Calculated properties

| Formula | Symmetry | System | Functional | Remark | Result |
|---|---|---|---|---|---|
| MgCu₄Sn | No. 216 | positive charge carriers (holes) | r2SCAN + spin-orbit coupling | The undoped crystal's own electrons and holes change the coefficient by 10 μV/K or more up to 10²¹ per cm³ at 300 K, up to 10²¹ at 600 K and up to 10²¹ at 900 K, and the second set's often at heavier doping and lower temperature too. Those values hang on the overlap, and on giving electrons and holes the same relaxation time. r2SCAN can close a real gap. HSE06 gives these bands no gap | Seebeck coefficient α for a doping density of 1e+18/cm³ at 300 K 6 μV K⁻¹; Seebeck coefficient α for a doping density of 1e+19/cm³ at 300 K 6 μV K⁻¹; Seebeck coefficient α for a doping density of 1e+20/cm³ at 300 K 6 μV K⁻¹; Seebeck coefficient α for a doping density of 1e+21/cm³ at 300 K 8 μV K⁻¹ |
| Sr4GaTaO8 | Cmmm | holes | r2SCAN + spin-orbit coupling | - | Seebeck coefficient α for a doping density of 1e+18/cm³ at 300 K 644 μV K⁻¹; Seebeck coefficient α for a doping density of 1e+19/cm³ at 300 K 446 μV K⁻¹; Seebeck coefficient α for a doping density of 1e+20/cm³ at 300 K 255 μV K⁻¹; Seebeck coefficient α for a doping density of 1e+21/cm³ at 300 K 98 μV K⁻¹ |
| BaP4Te2 | Pnma | holes | r2SCAN + spin-orbit coupling | The undoped crystal's own electrons and holes change the coefficient by 10 μV/K or more up to 10¹⁸ per cm³ at 900 K, and the second set's often at heavier doping and lower temperature too. Those values hang on the gap, and on giving electrons and holes the same relaxation time. r2SCAN usually makes a gap too narrow. HSE06 gives these bands a gap of 1.64 eV | Seebeck coefficient α for a doping density of 1e+18/cm³ at 300 K 582 μV K⁻¹; Seebeck coefficient α for a doping density of 1e+19/cm³ at 300 K 384 μV K⁻¹; Seebeck coefficient α for a doping density of 1e+20/cm³ at 300 K 192 μV K⁻¹; Seebeck coefficient α for a doping density of 1e+21/cm³ at 300 K 35 μV K⁻¹ |
| ZnPo | F-43m | electrons | HSE06 + spin-orbit coupling | - | Seebeck coefficient α for a doping density of 1e+18/cm³ at 300 K -83 μV K⁻¹; Seebeck coefficient α for a doping density of 1e+19/cm³ at 300 K -36 μV K⁻¹ |
| kermesite (Sb₂OS₂) | No. 2 | positive charge carriers (holes) | r2SCAN + spin-orbit coupling | - | Seebeck coefficient α for a doping density of 1e+18/cm³ at 300 K 566 μV K⁻¹; Seebeck coefficient α for a doping density of 1e+19/cm³ at 300 K 368 μV K⁻¹; Seebeck coefficient α for a doping density of 1e+20/cm³ at 300 K 175 μV K⁻¹; Seebeck coefficient α for a doping density of 1e+21/cm³ at 300 K 28 μV K⁻¹ |